Calculations on Ni12GaSn3 (space group P4/mmm) with r2SCAN yield a nickel 3d occupation number per atom of 8.9, a barycentre of the filled part of the Ni 3d band referenced to the Fermi energy of -1.80 eV, a gallium 4s occupation number per atom of 1.3, a barycentre of the filled part of the Ga 4s band referenced to the Fermi energy of -7.32 eV, a gallium 4p occupation number per atom of 2.5 and a barycentre of the filled part of the Ga 4p band referenced to the Fermi energy of -4.28 eV.
Calculations on non-crystalline Te$_{0.71}$Ge$_{0.29}$ with r2SCAN with HSE06's shift (remark: a learned potential made the glass) yield an optical constant n at 1550 nm of 4.426.